1. Ta4W3Pt (Pmmm): r²SCAN bulk resistivity times mean free path along the axis where the product is largest 15.0 ×10⁻¹⁶ Ω m²
2. MoCoPt6 (C2/m): r²SCAN bulk resistivity times mean free path along the axis where the product is largest 15.0 ×10⁻¹⁶ Ω m², current spin polarization 8 %
3. Ag5Au2Zn12 (C2/m): r²SCAN bulk resistivity times mean free path along the axis where the product is largest 18.0 ×10⁻¹⁶ Ω m²
4. CeNi2Zn (P6_3/mmc): r²SCAN bulk resistivity times mean free path along the axis where the product is largest 30.8 ×10⁻¹⁶ Ω m², current spin polarization -16 %
5. ScMg2Ga3 (P4/mmm): r²SCAN bulk resistivity times mean free path along the axis where the product is largest 14.8 ×10⁻¹⁶ Ω m²
6. TiV2B2 (P4/mbm): r²SCAN bulk resistivity times mean free path along the axis where the product is largest 11.1 ×10⁻¹⁶ Ω m²
7. ZrPt9In2 (P4/mmm): r²SCAN bulk resistivity times mean free path along the axis where the product is largest 18.1 ×10⁻¹⁶ Ω m²
8. BaIrZn2Ga (P4/mmm): r²SCAN bulk resistivity times mean free path along the axis where the product is largest 34.9 ×10⁻¹⁶ Ω m²
9. hexagonal Pt2Si: r²SCAN bulk resistivity times mean free path along the axis where the product is largest 27.3 ×10⁻¹⁶ Ω m²
10. Sc3Co2Ga7 (P2/m): r²SCAN bulk resistivity times mean free path along the axis where the product is largest 71.3 ×10⁻¹⁶ Ω m²
11. La2PdSi (Amm2): r²SCAN bulk resistivity times mean free path along the axis where the product is largest 74.0 ×10⁻¹⁶ Ω m²
12. TiRuRhPt (Pmmm): r²SCAN bulk resistivity times mean free path along the axis where the product is largest 8.11 ×10⁻¹⁶ Ω m²
13. Sr4Tl3Pb (I4/mmm): r²SCAN bulk resistivity times mean free path along the axis where the product is largest 29.9 ×10⁻¹⁶ Ω m²
14. CoFeRhS4 (P4_122): r²SCAN bulk resistivity times mean free path along the axis where the product is largest 743 ×10⁻¹⁶ Ω m², current spin polarization 90 %
15. TiTaPdAu (P4mm): r²SCAN bulk resistivity times mean free path along the axis where the product is largest 26.4 ×10⁻¹⁶ Ω m²
16. Ca2MgIr2 (C2/c): r²SCAN bulk resistivity times mean free path along the axis where the product is largest 50.0 ×10⁻¹⁶ Ω m², current spin polarization 15 %
17. Zr12AuAl3 (P4/mmm): r²SCAN bulk resistivity times mean free path along the axis where the product is largest 19.3 ×10⁻¹⁶ Ω m²
18. Ca2Pd6P (R-3m): r²SCAN bulk resistivity times mean free path along the axis where the product is largest 24.0 ×10⁻¹⁶ Ω m²
19. V6BC3 (P2_1/m): r²SCAN bulk resistivity times mean free path along the axis where the product is largest 21.5 ×10⁻¹⁶ Ω m²
20. VNi6Rh2 (C2/m): r²SCAN bulk resistivity times mean free path along the axis where the product is largest 12.7 ×10⁻¹⁶ Ω m², current spin polarization 12 %
21. Ba2Y3Sn4 (P2_1/c): r²SCAN bulk resistivity times mean free path along the axis where the product is largest 311 ×10⁻¹⁶ Ω m², current spin polarization 42 %
22. Ag2(SO4)F (C2): r²SCAN+rVV10 bulk resistivity times mean free path along the axis where the product is largest 148 ×10⁻¹⁶ Ω m²
23. MgZr4Ir5 (P4/mmm): r²SCAN bulk resistivity times mean free path along the axis where the product is largest 93.6 ×10⁻¹⁶ Ω m²
24. Ba8RhPt2Ag (P2/m): r²SCAN bulk resistivity times mean free path along the axis where the product is largest 94.7 ×10⁻¹⁶ Ω m²